DFT results

According to HSE06 hybrid DFT, S<sub>12</sub>WY<sub>6</sub> (space group R-3) has a cell volume V (hexagonal axes, 57 atoms) of 1318 Å³ and a volume per atom of 23.12 Å³.